Computed values

Crystal & Space group & Theory & Result \\
\hline
LaCuIn3 & I4mm & PET-OMAD-S (machine-learned potential) & elastic stiffness c44 31.89 GPa; polycrystalline Poisson's ratio ν (Hill average) 0.310; longitudinal wave velocity of the polycrystalline aggregate 3.633 km/s; transverse sound velocity v$_{t}$ of the polycrystalline aggregate 1.905 km/s; θ$_{D}$^el 222.2 K \\
tetragonal MgCu$_2$SiTe$_4$ & #121 & PET-OMat-S (machine-learned potential) & elastic stiffness c44 28.21 GPa; polycrystalline Poisson's ratio ν (Hill average) 0.321; longitudinal wave velocity of the polycrystalline aggregate 3.831 km/s; transverse sound velocity v$_{t}$ of the polycrystalline aggregate 1.968 km/s; θ$_{D}$^el 215.2 K \\
In$_{2}$Se$_{5}$ & I4/m, No. 87 & PET-MAD-S 1.6 (machine-learned potential) & elastic stiffness c44 9.86 GPa; polycrystalline Poisson's ratio ν (Hill average) 0.208; longitudinal wave velocity of the polycrystalline aggregate 2.787 km/s; transverse sound velocity v$_{t}$ of the polycrystalline aggregate 1.692 km/s; θ$_{D}$^el 182.7 K \\
Al$_{3}$As$_{3}$B$_{5}$Sb$_{5}$ & P3m1, No. 156 & PET-OMAD-S (machine-learned potential) & elastic stiffness c44 36.47 GPa; polycrystalline Poisson's ratio ν (Hill average) 0.275; empirical-model Hv 6.392 GPa; longitudinal wave velocity of the polycrystalline aggregate 5.169 km/s; transverse sound velocity v$_{t}$ of the polycrystalline aggregate 2.879 km/s; θ$_{D}$^el 353.5 K \\
ordered In$_{0.25}$Al$_{0.75}$As$_{0.25}$Sb$_{0.75}$ & R3m, No. 160 & PET-OMAD-S (machine-learned potential) & elastic stiffness c44 21.58 GPa; polycrystalline Poisson's ratio ν (Hill average) 0.291; empirical-model Hv 3.697 GPa; longitudinal wave velocity of the polycrystalline aggregate 4.257 km/s; transverse sound velocity v$_{t}$ of the polycrystalline aggregate 2.309 km/s; θ$_{D}$^el 250.4 K \\